First-principles data

tetragonal K2PtI6 (P4/mnc, #128) was studied in PBEsol, where its conventional cell volume (18 atoms) equals 653.6 Å³.
CoFeCr4S8 (F-43m) was studied in MACE-MPA-0 (machine-learned potential) (remark: not the ground state), where its cell volume V (Z = 4) equals 958.5 Å³.
tetragonal Nb4CN2 (I4/mmm, #139) was studied in PET-MAD-S 1.6 (machine-learned potential), where its unit-cell volume (14 atoms) equals 171.7 Å³ and its volume per atom equals 12.27 Å³.
orthorhombic Ir3NiSi2 (Fmmm, #69) was studied in MACE-MPA-0 (machine-learned potential), where its volume of the unit cell (Z = 8) equals 694.9 Å³ and its volume per atom equals 14.48 Å³.
ZrLiAg (P4/nmm) was studied in LDA, where its conventional cell volume equals 104.5 Å³, its number of atoms in the cell equals 6 and its volume per atom equals 17.42 Å³.
triclinic MgAl2Si10O24 (P1, #1) was studied in PBEsol, where its unit cell volume (37 atoms) equals 807.7 Å³.
Within r2SCANh, cubic YHfO3F (Fd-3m, #227) is found to have a unit cell volume (96 atoms) of 1133 Å³ and a volume per atom of 11.80 Å³.
Within r2SCAN+D3(BJ)-ATM, orthorhombic Li2SnO3 (Cmmm, #65) is found to have a conventional cell volume of 123.0 Å³ and a number of formula units Z of 2.
Within PBE, tetragonal Sr2HfZrO6 (I4/m, #87) is found to have a unit-cell volume of 280.8 Å³ and a number of atoms in the cell of 20.
monoclinic ZnNbVO6 (Cm, #8) was studied in HSE06, where its conventional cell volume (Z = 2) equals 211.3 Å³.
cubic CaZrO3 (Pm-3m, #221) was studied in PBEsol, where its unit cell volume equals 68.95 Å³ and its number of atoms in the cell equals 5.
Within GFN1-xTB (tight binding), triclinic ScGaAl2P4 (P1, #1) is found to have a unit-cell volume (8 atoms) of 171.3 Å³ and a volume per atom of 21.41 Å³.
hexagonal Hf3IrPdIn3 (P-6, #174) was studied in PBEsol, where its unit cell volume (Z = 1) equals 155.9 Å³ and its volume per atom equals 19.49 Å³.
Within PET-OMAD-S (machine-learned potential), orthorhombic NbMoPtAl5 (Pmm2, #25) is found to have a cell volume V (Z = 1) of 121.4 Å³.
Within r2SCAN, LaAgOS (P4/nmm) is found to have a cell volume (Z = 2) of 150.6 Å³ and a volume per atom of 18.83 Å³.
InSbSTe2 (R3m) was studied in PBEsol, where its cell volume V (hexagonal axes, 15 atoms) equals 406.6 Å³.
Li3SrGaTe4 (P-43m) was studied in r2SCAN, where its volume of the unit cell equals 284.1 Å³ and its number of atoms in the cell equals 9.
Within r2SCAN+SOC, Ta2W4Nb (R-3m) is found to have a unit cell volume (hexagonal axes, 21 atoms) of 349.5 Å³ and a volume per atom of 16.64 Å³.
Within r2SCAN, LiAlB4C4 (Cmce) is found to have a volume of the unit cell (80 atoms) of 692.8 Å³.
triclinic C12H15N3O (P-1, #2) was studied in r2SCAN+rVV10, where its cell volume (62 atoms) equals 532.0 Å³.
Within PET-OMat-S (machine-learned potential), orthorhombic La2Rh2Ga (Cmce, #64) is found to have a cell volume of 448.6 Å³ and a number of atoms in the cell of 20.
monoclinic HfTaWMo (Pm, #6) was studied in r2SCAN+rVV10, where its unit-cell volume (4 atoms) equals 69.59 Å³.
cubic WRhNi4 (F-43m, #216) was studied in SevenNet-0 (machine-learned potential), where its unit cell volume equals 284.7 Å³ and its number of atoms in the cell equals 24.
Within rMS-RPBEl, tetragonal MgSb2 (I4122, #98) is found to have a volume of the unit cell of 378.0 Å³ and a number of formula units Z of 4.